Computed values

According to r2SCAN, La2Pd4AlSi3 (P-4m2) has an elastic constant (C11) of 190 GPa, an elastic constant (C12) of 74.8 GPa, an elastic constant (C13) of 105 GPa, an elastic constant (C33) of 169 GPa, an elastic constant (C44) of 63.7 GPa and an elastic constant (C66) of 29.3 GPa.

According to r²SCAN+U, ScIn2VO6 (R3) has an elastic constant (C15) of 15.9 GPa.

According to r²SCAN+rVV10, ordered CaTe0.75S0.25 (P2/c, monoclinic) has an elastic constant (C46) of 9.5 GPa.

At the r2SCAN level, Ca2Pd5Ga5 (Pmmm, orthorhombic) shows an elastic constant (C11) of 212 GPa, an elastic constant (C12) of 82.0 GPa, an elastic constant (C13) of 85.4 GPa, an elastic constant (C22) of 150 GPa, an elastic constant (C23) of 64.2 GPa and an elastic constant (C33) of 140 GPa.

According to r2SCAN, SrCa2Ti2O7 (I4/mmm, tetragonal) has an elastic constant (C11) of 311 GPa, an elastic constant (C12) of 81.2 GPa, an elastic constant (C13) of 101 GPa, an elastic constant (C33) of 298 GPa, an elastic constant (C44) of 94.9 GPa and an elastic constant (C66) of 97.1 GPa.

According to r²SCAN+rVV10, BaCaZnAs2 (Cmc21) has an elastic constant (C11) of 110 GPa, an elastic constant (C12) of 39.8 GPa, an elastic constant (C13) of 25.5 GPa, an elastic constant (C22) of 93.3 GPa, an elastic constant (C23) of 30.2 GPa and an elastic constant (C33) of 66.6 GPa.

At the r²SCAN+rVV10 level, K2Mn2C12O12·2H2O (P2_1/c, monoclinic) shows an elastic constant (C46) of -4.5 GPa.

According to r2SCAN, CaLaCuIn (F-43m) has an elastic constant (C11) of 61.2 GPa, an elastic constant (C12) of 40.7 GPa and an elastic constant (C44) of 29.2 GPa.

According to r2SCAN, Ag5F7 (P-1, triclinic) has an elastic constant (C44) of 14.4 GPa, an elastic constant (C55) of 9.0 GPa, an elastic constant (C66) of 22.3 GPa, an elastic constant (C14) of -3.3 GPa, an elastic constant (C15) of 5.1 GPa and an elastic constant (C16) of -8.6 GPa.

According to r²SCAN+rVV10, C7H13ClN2O (P-1, triclinic) has an elastic constant (C24) of 1.8 GPa, an elastic constant (C25) of 0.7 GPa, an elastic constant (C26) of 1.7 GPa, an elastic constant (C34) of -1.9 GPa, an elastic constant (C35) of 2.6 GPa and an elastic constant (C36) of -0.2 GPa.

According to r²SCAN+rVV10, RbTlPdBr4 (Pmmm) has an elastic constant (C44) of 6.7 GPa, an elastic constant (C55) of 9.6 GPa and an elastic constant (C66) of 9.1 GPa.

According to r2SCAN, A15 V3As (Pm-3n, cubic) has an elastic constant (C11) of 403 GPa, an elastic constant (C12) of 111 GPa and an elastic constant (C44) of 102 GPa.

At the r²SCAN+rVV10 level, CsTmSiS4 (P2_12_12_1, orthorhombic) shows an elastic constant (C44) of 12.0 GPa, an elastic constant (C55) of 6.5 GPa and an elastic constant (C66) of 17.9 GPa.

At the r2SCAN level, Ba4PtSi3 (Pmm2, orthorhombic) shows an elastic constant (C11) of 50.4 GPa, an elastic constant (C12) of 20.5 GPa, an elastic constant (C13) of 19.0 GPa, an elastic constant (C22) of 66.3 GPa, an elastic constant (C23) of 27.6 GPa and an elastic constant (C33) of 50.6 GPa.

At the r2SCAN level, Pt8Ge (I4/mmm, tetragonal) shows an elastic constant (C11) of 341 GPa, an elastic constant (C12) of 194 GPa, an elastic constant (C13) of 233 GPa, an elastic constant (C33) of 290 GPa, an elastic constant (C44) of 66.8 GPa and an elastic constant (C66) of 24.9 GPa.

At the r2SCAN level, CaZrP2 (R-3m, rhombohedral) shows an elastic constant (C11) of 164 GPa, an elastic constant (C12) of 41.6 GPa, an elastic constant (C13) of 53.2 GPa, an elastic constant (C33) of 149 GPa, an elastic constant (C44) of 70.1 GPa and an elastic constant (C14) of 20.6 GPa.